Computed values

Within PBEsol, Y2Rh2Zn in C2/c is found to have a volume of 19.3 Å³/atom.

Sb on Ge's site next to Sb on Ge's site in diamond-cubic Ge in Fd-3m was studied in HSE06, where its binding energy (positive if they attract) (Fermi level at the valence band's top) equals -0.43 eV, its binding energy (positive if they attract) (Fermi level at mid-gap) equals -0.43 eV, its binding energy (positive if they attract) (Fermi level at the conduction band's bottom) equals -0.21 eV and its binding energy (positive if they attract) (between neutral defects) equals -0.21 eV.

Within r2SCAN, a (131)-oriented ScRh3Ga2 surface in Cmmm is found to have a surface energy of 1.60 J/m2.

In2SiSe5 in P2_1/c was studied in r2SCAN+rVV10, where its formation energy equals -0.56 eV/atom.

nickel diselenide (NiSe2) in R-3m was studied in r2SCAN+rVV10 (remark: the magnetic order is undecided), where its net magnetic moment equals 0.05 μB/atom.

Pb4SnSe3Te2 in R3m was studied in PET-OMat-S (machine-learned potential), where its formation energy equals -0.47 eV/atom.

Within MACE-MPA-0 (machine-learned potential), Sc2Co2MnFeGe4 in C222 (remark: not the ground state; without LO-TO splitting) is found to have a highest zone-center phonon frequency of 292 cm-1.

Within HSE06, BAl3PSb3 in R3m is found to have a calculated band gap of 0.00 eV.

RaTa2O6 in Pbam was studied in r2SCAN, where its volume equals 14.2 Å³/atom.

kotulskite (PdTe) in P63/mmc (-2.25% uniaxial strain along [0001]) was studied in HSE06, where its lowest optical phonon at the zone centre (negative if imaginary) equals 70.64 cm⁻¹.

TiNbCoSi2 in I-4m2 was studied in r2SCAN, where its volume equals 15.3 Å³/atom.

Within HSE06, La3MoO7 in P2_12_12_1 is found to have a calculated least direct gap of 2.18 eV.

Within r2SCAN, the Ti(2p) photoemission peak of La4Ti3O12 in R-3 (reference: titanium, in space group 194) is found to have a binding energy from the valence band top of 454.95 eV, a binding energy shift of 1.15 eV, an initial state part of the shift of -0.69 eV and a screening part of the shift of 1.84 eV.

Within r2SCAN, MgHfRhCu in F-43m is found to have a reflectance (450 nm) of 42 %, a reflectance (550 nm) of 34 %, a reflectance (633 nm) of 37 % and a reflectance (650 nm) of 39 %.

Within PBEsol, W5As4 in I4/m (remark: without LO-TO splitting) is found to have a highest zone-center phonon frequency of 311 cm-1.

a (110)-oriented Mg4P6ON12 surface in I-43m (outermost layer a half-occupied layer of P, subsurface 2 N) was studied in r2SCAN, where its filled surface states above valence top equals 1.30 eV, its empty surface states below conduction bottom equals 1.92 eV and its tensile surface stress averaged over directions equals 5.1 N/m.